DFT results

1. tetragonal Ce<sub>2</sub>CoIn<sub>8</sub> [P4/mmm]: DFT-r2SCAN states at the Fermi level per eV per atom of its element (Ce 5d) 0.43, states at the Fermi level per eV per atom of its element (Ce 4f) 0.76, states at the Fermi level per eV per atom of its element (Co 3d) 0.89, states at the Fermi level per eV per atom of its element (In 5s) 0.056, states at the Fermi level per eV per atom of its element (In 5p) 0.22
2. monoclinic Ag<sub>5</sub>Ga [C2/m]: DFT-r2SCAN states at the Fermi level per eV per atom of its element (Ag 4d) 0.048, states at the Fermi level per eV per atom of its element (Ga 4s) 0.14, states at the Fermi level per eV per atom of its element (Ga 4p) 0.54